crystal  space group  method  result
tetragonal CmIn  P4/mmm  DFT-r2SCAN  absolute local spin moment on curium including SOC 7.06 Bohr magnetons
trigonal Li2AmBr6  P-31m  r2SCAN+rVV10  modulus of the Am atomic spin moment with SO coupling 5.15 Bohr magnetons
monoclinic NiAu2F8  P2_1/c  r2SCAN+U  modulus of the Ni atomic spin moment with SO coupling 1.74 Bohr magnetons
orthorhombic YbCmS3  Cmcm  DFT-r2SCAN  modulus of the Yb atomic spin moment with SO coupling 0.63 Bohr magnetons; absolute local spin moment on curium including SOC 6.52 Bohr magnetons; total spin magnetization with SOC 5.98 μB per formula unit